DFT (r2SCAN) predicts that Li₄ScTi₃O₈ (P4̄m2) has a width of the clear window above the lowest plasmon of 2.47 eV, a width of the hyperbolic range of photon energy of 0.67 eV, a chroma C* of 30, a lightness L* of 51, a redness a* of 28 and a yellowness b* of 11.